DFT results

rhombohedral MgB2N2 (R-3m, No. 166) / r²SCAN / bulk modulus 259 GPa